r2SCAN+rVV10 predicts that AgBaLuSe$_{3}$ (silver barium lutetium selenide) (space group #63) has a volume per atom of 26 Å³ per atom.
r²SCAN predicts that CaThTa2O8 (space group C2) has a density ρ of 8.13 g/cm^3, an energy relative to competing phases of 29 meV atom⁻¹ and a cohesive energy of 7.38 eV per atom.